{"formula": "Ta2W2Al", "sg": "I4/mmm", "case": "on the lattice of Ta2W2Cu", "xc": "r2SCAN meta-GGA", "calculated bandgap [eV]": 0.00}
{"formula": "YCu2Sn", "sg": "P63/mmc", "xc": "r2SCAN meta-GGA", "reflectance at a wavelength of 450 nm [%]": 55, "reflectance at a wavelength of 550 nm [%]": 46, "reflectance at a wavelength of 633 nm [%]": 40, "reflectance at a wavelength of 650 nm [%]": 40}
{"formula": "Sn2BeMgP4(101)", "sg": "I-4", "case": "outermost layer a half-occupied layer of Mg, subsurface P, from the bulk band edges", "xc": "HSE06 hybrid DFT", "VBM depth below vacuum [eV]": 5.16}
{"formula": "Al4Cu2Sc5", "sg": "Pbam", "xc": "r2SCAN meta-GGA", "⟨q_Bader⟩(Sc) [e]": 1.39, "⟨q_Bader⟩(Cu) [e]": -1.75, "⟨q_Bader⟩(Al) [e]": -0.87}
{"formula": "amorphous Zr43Ta37Hf13Si7 oxide", "xc": "r²SCAN+rVV10", "remark": "a learned potential made the glass", "κ_min (Cahill-Pohl, 300 K) [W m-1 K-1]": 0.91, "Cahill minimum lattice thermal conductivity κ_min at high temperature [W m-1 K-1]": 1.0, "longitudinal sound velocity [km s⁻¹]": 4.90, "transverse speed of sound [km s⁻¹]": 2.61}
{"formula": "Al3CdSr(101)", "sg": "I-4m2", "xc": "r2SCAN meta-GGA", "surface formation energy [J/m²]": 0.99}
{"formula": "RuCaBa2O6", "sg": "I4/m", "xc": "r2SCAN meta-GGA", "remark": "not the ground state; doubtful", "softest optical mode frequency at q = 0 (negative if unstable) [cm-1]": 12.42}
{"formula": "LaBa2C10O3", "sg": "Pmmn", "xc": "r2SCAN meta-GGA", "net magnetic moment μ [Bohr magnetons per atom]": 0.00}
{"formula": "NiCoW2P4", "sg": "P-3m1", "xc": "r2SCAN meta-GGA", "shortest Co–P distance [Å]": 2.25, "shortest Ni–P distance [Å]": 2.30, "shortest W–P distance [Å]": 2.45}
{"formula": "Bi4Au3Sm3", "sg": "I-43d", "case": "Bi self-interstitial", "xc": "r²SCAN+rVV10 with HSE06 band edges", "number of unpaired electrons (q = +3)": 0.00, "number of unpaired electrons (q = +2)": 1, "number of unpaired electrons (q = +1)": 0.00}
{"formula": "Pd8Zr", "sg": "I4/mmm", "xc": "GFN1-xTB (tight binding)", "polycrystalline shear modulus in the Voigt-Reuss-Hill approximation [GPa]": 38.15, "Young's modulus E in the Hill approximation [GPa]": 104.7, "C11 [GPa]": 204.0, "C12 [GPa]": 87.57, "C13 [GPa]": 117.4, "C33 [GPa]": 172.0}
{"formula": "LaNiRuGe2", "sg": "P4/nmm", "xc": "PET-OMat-S (machine-learned potential)", "E_form [eV atom⁻¹]": -0.67}
{"formula": "K4CeAc3O8", "sg": "R-3m", "xc": "r²SCAN+U", "E_form [eV atom⁻¹]": -2.87}
{"formula": "MgAg2F8", "sg": "P2_1/c", "xc": "r2SCAN meta-GGA", "D_calc [g/cm3]": 4.43, "decomposition energy (negative if stable) [meV per atom]": 15, "E_coh [eV atom⁻¹]": 3.20}
{"formula": "HfSi/ZnO (0001)", "xc": "r²SCAN with HSE06 band edges", "remark": "this method failed its lab check", "electron Schottky barrier [eV]": -0.88, "hole Schottky barrier [eV]": 3.38}
{"formula": "ordered CdSnSb0.5As1.5", "sg": "C2", "case": "electron transport", "xc": "HSE06 + spin-orbit coupling", "thermoelectric power (TEP) at 900 K with doping of 1e+18 per cubic centimetre [μV K⁻¹]": -100, "thermoelectric power (TEP) at 900 K with doping of 1e+19 per cubic centimetre [μV K⁻¹]": -99}